| formula | theory | remark | ion-clamped dielectric constant | static dielectric constant ε$_0$ |
|---|---|---|---|---|
| amorphous In65Ga35 oxide | r2SCAN+rVV10 | a learned potential made the glass | 4.22 | 16.0 |
| Ag$_{20}$Ge$_{19}$Si$_{11}$S$_{50}$ glass (at.%) | r2SCAN+rVV10 | a learned potential made the glass | 7.91 | 15.4 |
| (GeO$_2$)$_{0.667}$(Ta$_2$O$_5$)$_{0.333}$ glass | r2SCAN+rVV10 | a learned potential made the glass | 3.53 | 12.0 |
| (La$_2$O$_3$)$_{0.6}$(HfO$_2$)$_{0.4}$ glass | r2SCAN+rVV10 | a learned potential made the glass | 4.29 | 25.8 |
| amorphous Si34Se66 | r2SCAN+rVV10 | a learned potential made the glass | 4.57 | 6.02 |
| (Al$_2$O$_3$)$_{0.379}$(SiO$_2$)$_{0.621}$ glass | r2SCAN+rVV10 | a learned potential made the glass | 2.50 | 6.28 |
| (La$_2$O$_3$)$_{0.471}$(SrO)$_{0.529}$ glass | r2SCAN+rVV10 | a learned potential made the glass | 3.89 | 20.6 |